DFT results

When the nickel iridium silicide Ni3IrSi2 [Pmc2_1] is calculated with DFT (r2SCAN), the shear modulus is 76.7 GPa, the Young's modulus is 208 GPa, the Poisson ratio is 0.36, the density is 10.2 g/cm³, the hydrostatic bulk modulus is 237 GPa and the universal anisotropy index is 0.71.

We ran r²SCAN+U on LuVF6 [C2/m] and found that its site moments (V) is 1.55 μB.

We ran DFT (r2SCAN) on C2HN3 [Cmc21] (at 300 K) and found that its lattice thermal conductivity is 170 W/(m K), its isotopically pure lattice thermal conductivity is 170 W/(m K), its lattice thermal diffusivity is 74 mm²/s and its isochoric heat capacity is 2.32 MJ/(m³ K).

When the Ti_i defect in hafnium titanium oxide HfTi3O8 [P-1] is calculated with r²SCAN with HSE06 band edges (remark: further charges may be stable), the unpaired electrons (charge +4) is 0.00, the unpaired electrons (charge +3) is 1 and the unpaired electrons (charge +2) is 0.00.

We ran r²SCAN with HSE06 band edges on O vacancy in B-Nb2O5 [C2/c] (site 8f at 0.11 0.45 0.97) (remark: further charges may be stable) and found that its transition level above valence band (+2/+1) is 3.44 eV and its transition level below conduction band (+2/+1) is 0.63 eV.

We ran r²SCAN+SOC on Ba2ZrF8 [Pnma] and found that its valence spin splitting is 0.00 meV, its valence spin splitting coefficient α is 0.00 eV Å, its conduction spin splitting is 0.00 meV and its conduction spin splitting coefficient α is 0.00 eV Å.

We ran hybrid DFT (HSE06) on the nickel tantalum oxide NiTaO4 [I-4m2] (remark: doubtful: a missing or small moment may come from starting with too little spin, or none) and found that its density of states within about 0.4 eV of the Fermi level is 0.133 states/eV per atom.

When La6Co2Al [Immm] is calculated with DFT (r2SCAN), the interband ε2 (0.5 eV) is 72, the interband ε2 (0.75 eV) is 63, the interband ε2 (1 eV) is 50, the interband ε2 (1.25 eV) is 38, the interband ε2 (1.5 eV) is 31 and the interband ε2 (2 eV) is 22.